DFT results

We ran r2SCAN on hexagonal KPd2Pb (P6_3/mmc) and found that its unit cell volume is 223.4 Å³ and its number of atoms in the cell is 8. When tetragonal MnFeNi4Ga2 (P4/mmm) is calculated with MACE-MPA-0 (machine-learned potential), the unit cell volume (8 atoms) is 96.85 Å³. We ran PBEsol on monoclinic TlZrS2Cl (P2_1/m) and found that its unit cell volume is 257.0 Å³ and its number of formula units Z is 2. When tetragonal CaCu2Si8O20 (P-42_1c) is calculated with r2SCAN, the unit cell volume is 790.5 Å³, the number of formula units Z is 2 and the volume per atom is 12.75 Å³. When benjaminite Ag3Bi7S12 is calculated with r²SCAN+rVV10, the unit cell volume (44 atoms) is 1054 Å³. When monoclinic NaAgMg2Br6 (C2/c) is calculated with r²SCAN+rVV10, the unit cell volume is 1165 Å³ and the number of formula units Z is 4. We ran r²SCAN+rVV10 on orthorhombic lead hafnate (Pbam) and found that its unit cell volume (Z = 8) is 557.2 Å³ and its volume per atom is 13.93 Å³. We ran HSE06 on trigonal Eu2O2Se (P-3m1) and found that its unit cell volume (Z = 1) is 91.23 Å³. When orthorhombic ScZr5GeN2Te (Pmmn) is calculated with PBEsol, the unit cell volume (20 atoms) is 340.2 Å³. When triclinic Cu5InTe4 (P1) is calculated with r²SCAN+rVV10, the unit cell volume (Z = 1) is 230.2 Å³. When tetragonal Fe2CoNiAl4 (P4/mmm) is calculated with EAM (force field), the unit cell volume (8 atoms) is 105.9 Å³. We ran r2SCAN on Ba2MoN2 (C2/m) and found that its unit cell volume (20 atoms) is 447.4 Å³. When orthorhombic SrInAlO4 (Pnma) is calculated with r2SCAN, the unit cell volume is 371.0 Å³ and the number of atoms in the cell is 28. We ran PBEsol on monoclinic PtNiAl2 (P2_1) and found that its unit cell volume is 106.5 Å³ and its number of formula units Z is 2. We ran MS-PBEl on cubic MgHfAuZn (F-43m) and found that its unit cell volume is 283.0 Å³ and its number of formula units Z is 4. When cubic La21Mn8C12Bi7 (Fm-3m) is calculated with r2SCAN, the unit cell volume is 4704 Å³ and the number of atoms in the cell is 192. We ran HSE06 on tetragonal LaCo2Ga2B (P4/mmm) and found that its unit cell volume is 91.76 Å³, its number of atoms in the cell is 6 and its volume per atom is 15.29 Å³. We ran r²SCAN+U+rVV10 on orthorhombic copper germanate and found that its unit cell volume is 116.4 Å³ and its number of formula units Z is 2. When Ti2MoB6 (P6/mmm) is calculated with r2SCAN, the unit cell volume is 77.04 Å³, the number of atoms in the cell is 9 and the volume per atom is 8.560 Å³. We ran PBEsol on monoclinic Cu13Co2 (C2/m) and found that its unit cell volume is 335.4 Å³, its number of formula units Z is 2 and its volume per atom is 11.18 Å³. When trigonal lithium hexafluorohafnate (P-31m) is calculated with HISS+SOC, the unit cell volume (9 atoms) is 98.90 Å³. We ran PBEsol on tetragonal HfZr2Nb2N5 (I4mm) and found that its unit cell volume (20 atoms) is 223.6 Å³ and its volume per atom is 11.18 Å³. We ran r²SCAN+rVV10 on trigonal TiCu3P2 (P-3m1) and found that its unit cell volume (Z = 13) is 1067 Å³ and its volume per atom is 13.68 Å³. We ran HSE06 on YScO3 (Ibca) and found that its unit cell volume (80 atoms) is 1066 Å³. We ran PBEsol on Cd2SSe (R-3m) and found that its unit cell volume (hexagonal axes) is 252.6 Å³ and its number of atoms in the cell is 12. We ran r²SCAN+rVV10 on trigonal ordered Sr0.5Ca0.5Al2As2 (P-3m1) and found that its unit cell volume is 237.8 Å³ and its number of atoms in the cell is 10. When orthorhombic rhodium pernitride (Pnnm) is calculated with r2SCAN, the unit cell volume (Z = 2) is 55.16 Å³ and the volume per atom is 9.194 Å³. When hydrophilite (calcium chloride) is calculated with PBEsol, the unit cell volume is 163.9 Å³ and the number of atoms in the cell is 6. When tetragonal Nb2Cr2CN (P4mm) is calculated with r2SCAN, the unit cell volume (Z = 1) is 67.86 Å³ and the volume per atom is 11.31 Å³. When MnO (P63mc) is calculated with r²SCAN+U, the unit cell volume is 267.2 Å³ and the number of formula units Z is 10. When tetragonal In2AsBi (P4mm) is calculated with r²SCAN+D3(BJ), the unit cell volume is 110.4 Å³ and the number of atoms in the cell is 4. When rhombohedral antimony telluride (R-3m) is calculated with PET-MAD-S 1.6+D3(BJ) (machine-learned potential), the unit cell volume (hexagonal axes, Z = 3) is 493.2 Å³.